| Formula | Space group | Case | Theory | Result |
|---|---|---|---|---|
| Sr2FeO4 | #139 | Vac(Fe)× center, Fe-rich | r2SCAN+U | unrelaxed defect formation energy 8.17 eV; change in total magnetic moment -8 μ_B |
| SrBiCuSe3 | #11 | Vac(Sr)× center, Sr-rich | r2SCAN+rVV10 | unrelaxed defect formation energy 4.43 eV; change in total magnetic moment 0.0 μ_B |
| AgCuIn2S4 | #82 | Vac(Cu)× center, Cu-rich | r²SCAN | unrelaxed defect formation energy 0.95 eV |
| BaPdGe | #198 | Vac(Ge)× center, Ge-rich | r²SCAN | unrelaxed defect formation energy 2.85 eV; change in total magnetic moment 0.0 μ_B |
| silica (SiO2) | #122 | Vac(O)× center, O-rich | r²SCAN | unrelaxed defect formation energy 6.77 eV; change in total magnetic moment 0.0 μ_B |
| TaW3 | Immm | neutral W vacancy, site 2c at 0.5 0.5 0, W-rich | r²SCAN | unrelaxed defect formation energy 4.29 eV; change in total magnetic moment 0.0 μ_B |
| Pd5Al3 | #55 | Vac(Pd)× center, site 4g at 0.1 0.27 0, Pd-rich | r²SCAN | unrelaxed defect formation energy 1.88 eV; change in total magnetic moment 0.0 μ_B |
| barium hafnium sulfide (BaHfS3) | #62 | Vac(S)× center, site 4c at 0.5 0.25 0.56, S-rich | r²SCAN | unrelaxed defect formation energy 4.51 eV; change in total magnetic moment 0.0 μ_B |